DFT (LDA) predicts that Kr (P6_3/mmc, #194) has an E − E_fcc of -0.01 meV per atom.